Formula, Functional, Density [g/cm³], Number density [atoms/nm³], Mean coordination
Ga₀.₀₇Ge₀.₁As₀.₄₂Te₀.₄₁ glass, a learned potential, 5.116, 32.114, 2.863